Simulation summary

When Mg2O (P-3m1) is calculated with r2SCAN, the energy above competing phases is 34 meV/atom and the states at Fermi level is 0.14 per eV per atom.
When MgCu2Zn4 (I4/mmm) is calculated with r2SCAN, the unscreened plasma energy of free electrons is 7.31 eV, the least unscreened plasma energy over polarisations is 6.05 eV, the lowest plasmon is 12.09 eV, the plasmonic quality −ε1/ε2 at 633 nm is 1.0, the sunlight absorbed by an opaque piece is 24 % and the daylight through a 10 nm film is 21 %.
When a film of cubic ZnS (100) on Cu₂HgGeS₄ (001) is calculated with r2SCAN+rVV10 with HSE06 band edges, the valence offset (film less substrate) is -0.205 eV and the conduction offset (film less substrate) is 2.12 eV.
When Au₆ScY (Pmm2) is calculated with r2SCAN, the colour CIELAB (L*) is 78, the colour CIELAB (a*) is 2, the colour CIELAB (b*) is 10 and the colour CIELAB (C*) is 11.